formula, symmetry, theory, conventional cell volume [Å³], number of formula units Z
SnW2Se6, P3, r2SCAN+rVV10, 1264, 6